We ran GGA-PBEsol on CsSnCl2Br (space group Cm, #8) and found that its volume per atom is 35.8 Å^3/atom.